r²SCAN gives NbAuS2 in P-6m2 a B0 of 115 GPa.